[r²SCAN] AgPt3Y4 in Pm: CIELAB lightness = 72, CIE 1976 a* coordinate = 3, CIELAB b* = -1, CIELAB chroma C* = 3